Calculated properties

Within r2SCAN, a neutral magnesium vacancy defect (v_Mg) in MgB7 (Imma) (Wyckoff 4e, x = 0, y = 0.25, z = 0.63, magnesium-rich growth conditions) is found to have a net moment change of 0.0 μ_B. Within r2SCAN, Zr6ZnBi (Pm-3) is found to have a magnetization of 0.079 T and a degree of spin polarisation at the Fermi energy of 33 %. Cd2Sb2O7 (C2/m) was studied in Hartree-Fock, where its Hill shear modulus equals 31.17 GPa, its aggregate Young's modulus Y (VRH) equals 84.62 GPa, its ν_VRH equals 0.357, its speed of sound (longitudinal, polycrystalline) equals 5.027 km s⁻¹ and its v_t (polycrystal) equals 2.369 km s⁻¹. ordered In0.75Ga0.25Se0.5S0.5 (R3m) was studied in r2SCAN+D3(BJ), where its lowest zone-centre optic mode frequency (negative when imaginary) equals 19.23 cm^-1. Within r2SCAN+rVV10, a film of MgMoO4(010) on monoclinic BiVO4(11-1) is found to have a work per unit area to separate the interface into two free surfaces of 0.368 J m-2, a minimum distance across the interface d_min of 2.04 Å and an interface dipole of 0.514 eV. Within SevenNet-0 (machine-learned potential), Cu3SbTe3S (R3m) is found to have a v_t (polycrystal) of 0.895 km s⁻¹ and a Debye temperature derived from elastic moduli of 102.0 K. La2MgIn (P4/mmm) was studied in r2SCAN, where its volume scaling exponent of the magnetic moment equals 1.57 and its bulk modulus under hydrostatic loading equals 42.5 GPa. Within r2SCAN+rVV10 shifted to the HSE06 gap, Rb4SiTe4 (P42/nmc) is found to have a refractive index in the long-wavelength limit of 2.09, an ion-clamped dielectric constant of 4.37, a n at 589 nm of 2.23, a long-wavelength Δn of 0.029, a birefringence at 589 nm of 0.040 and a direct absorption onset at α = 1 μm⁻¹ of 2.74 eV.